Calculated properties

Crystal; Space group; System; Method; Energy of formation with atoms fixed at their unrelaxed positions [eV]; Variation of the total magnetic moment [μB]
α-zinc pyrovanadate; -; neutral vanadium monovacancy, V-rich; r2SCAN meta-GGA; 16.85; 1
Hf2ON2; I4/mmm; neutral Hf vacancy, Hf-rich; r2SCAN meta-GGA; 15.11; 2